Simulation summary

Hf5MoN6 in C2/m / r2SCAN / permittivity at 633 nm (ε1): -17 / permittivity at 633 nm (ε2): 27
Sc₅Ru₄Au in P4/mmm, no. 123 / r2SCAN / permittivity at 633 nm (ε1): 3.0 / permittivity at 633 nm (ε2): 11
Ca2Ir3CuGe4 in P-4m2 / r2SCAN / permittivity at 633 nm (ε1): -11 / permittivity at 633 nm (ε2): 10
HfMoP in P6̄2m, no. 189 / r2SCAN / permittivity at 633 nm (ε1): 22 / permittivity at 633 nm (ε2): 19
BaPdPt2Si2 in P-3m1 / r2SCAN / permittivity at 633 nm (ε1): -0.12 / permittivity at 633 nm (ε2): 12
CaMg3Pd in Pnma / r2SCAN / permittivity at 633 nm (ε1): -16 / permittivity at 633 nm (ε2): 5.9
V₆PtAu in Pm3̄, no. 200 / r2SCAN / permittivity at 633 nm (ε1): -6.1 / permittivity at 633 nm (ε2): 37
half-Heusler VCoSb / r2SCAN / permittivity at 633 nm (ε1): 14 / permittivity at 633 nm (ε2): 19
Ca₃Mg₂Ag₆ in Im3̄m, no. 229 / r2SCAN / permittivity at 633 nm (ε1): -13 / permittivity at 633 nm (ε2): 6.4
Y4CON2 in I4/mmm / r2SCAN / permittivity at 633 nm (ε1): 6.4 / permittivity at 633 nm (ε2): 5.3
Ti₃AuZn₂ in P4/mmm, no. 123 / r2SCAN / permittivity at 633 nm (ε1): -0.46 / permittivity at 633 nm (ε2): 17
LiZn₁₃ in Fm3̄c, no. 226 / r2SCAN / permittivity at 633 nm (ε1): -17 / permittivity at 633 nm (ε2): 40
Y₂Ni₃ZnSn₄ in P4̄m2, no. 115 / r2SCAN / permittivity at 633 nm (ε1): 2.6 / permittivity at 633 nm (ε2): 17
Co₂Ni₄Cu in R3̄m, no. 166 / r2SCAN / permittivity at 633 nm (ε1): -13 / permittivity at 633 nm (ε2): 20
Ba₂LaYSe₄ in P2/m, no. 10 / r²SCAN+rVV10 / permittivity at 633 nm (ε1): 0.88 / permittivity at 633 nm (ε2): 1.6
TaNb₄Cu₄Si₄ in I4/m, no. 87 / r2SCAN / permittivity at 633 nm (ε1): 3.5 / permittivity at 633 nm (ε2): 21
RhPtSn₂ in P3̄m1, no. 164 / r2SCAN / permittivity at 633 nm (ε1): -10 / permittivity at 633 nm (ε2): 11
YRh₂Zn₃ in Cmcm, no. 63 / r2SCAN / permittivity at 633 nm (ε1): -5.1 / permittivity at 633 nm (ε2): 18
Sr4MgFe3O12 in Im-3m / r²SCAN+U / permittivity at 633 nm (ε1): 5.9 / permittivity at 633 nm (ε2): 3.0
YbRu₂Al₁₀ in Cmcm, no. 63 / r2SCAN / permittivity at 633 nm (ε1): 12 / permittivity at 633 nm (ε2): 31
MgCo₆P₄ in P6̄m2, no. 187 / r2SCAN / permittivity at 633 nm (ε1): 5.7 / permittivity at 633 nm (ε2): 21
Nb₄AuSnC₂ in P6̄m2, no. 187 / r2SCAN / permittivity at 633 nm (ε1): -1.8 / permittivity at 633 nm (ε2): 17
NiRuGe₄ in I4/mcm, no. 140 / r2SCAN / permittivity at 633 nm (ε1): 4.3 / permittivity at 633 nm (ε2): 15
La₂Pd₆Zn in P3̄m1, no. 164 / r2SCAN / permittivity at 633 nm (ε1): 6.3 / permittivity at 633 nm (ε2): 21
CaAg8Al4 in I4/mmm / r2SCAN / permittivity at 633 nm (ε1): -13 / permittivity at 633 nm (ε2): 17
SrCa₂Pt₇B₂ in R3̄m, no. 166 / r2SCAN / permittivity at 633 nm (ε1): -8.4 / permittivity at 633 nm (ε2): 18
Sc6HfZr5 in C2/m / r2SCAN / permittivity at 633 nm (ε1): -6.1 / permittivity at 633 nm (ε2): 14
Sc4Pd2Ga in R-3m / r2SCAN / permittivity at 633 nm (ε1): -2.5 / permittivity at 633 nm (ε2): 12
Rh₂CrSi in I4/mmm, no. 139 / r2SCAN / permittivity at 633 nm (ε1): 17 / permittivity at 633 nm (ε2): 38
CrNi₂Pt in I4̄m2, no. 119 / r2SCAN / permittivity at 633 nm (ε1): -3.2 / permittivity at 633 nm (ε2): 29
Au₅Sn₂Ge₂ in C2/m, no. 12 / r2SCAN / permittivity at 633 nm (ε1): -9.7 / permittivity at 633 nm (ε2): 25
Mg₂Rh₃In in P4/mmm, no. 123 / r2SCAN / permittivity at 633 nm (ε1): -3.8 / permittivity at 633 nm (ε2): 15